Simulation summary

DFT-r2SCAN predicts that CsPbTlCl6 in P312 (-1% biaxial strain in the (11-20) plane) has a calculated E_gap of 2.39 eV.

r2SCAN+D3(BJ)-ATM predicts that BaSr2AlO4F in #140 has a CBM effective mass of 1.12 m0.

r2SCAN+rVV10 predicts that Li2CeI6 in #162 has an average volume per atom of 36.0 Å^3/atom.

r2SCAN+rVV10 gives In8Bi3 in C2/m a B_0 of 42 GPa.

DFT-r2SCAN gives Nb4O5 in P42/nmc a u_rms of Nb along c at 298 K of 0.051 Å, an rms displacement of Nb perpendicular to c at 298 K of 0.049 Å, a u_rms of O along c at 298 K of 0.064 Å and an rms displacement of O perpendicular to c at 298 K of 0.065 Å.

DFT-HSE06 gives the (O_C + H_i) complex in 4H-SiC in #186 a complex binding energy (positive if bound) for Fermi energy at the valence band edge of -0.83 eV, a complex binding energy (positive if bound) for Fermi energy at mid-gap of 1.55 eV, a complex binding energy (positive if bound) for Fermi energy at the conduction band edge of 0.55 eV and a complex binding energy (positive if bound) for neutral defects of 2.28 eV.

DFT-r2SCAN predicts that YCoSn in #189 has an average volume per atom of 20.2 Å^3/atom.

revPBE+D3 gives Tl-2212 (Tl2Ba2CaCu2O8) a longitudinal sound speed c_l of 4.48 km/s, a transverse sound velocity of 2.52 km/s and a T_Debye of 338 K. When Tl2Ba2CaCu2O8 (I4/mmm) is measured, the Debye temperature is 250 K (calorimetric, low-temperature limit, approximate).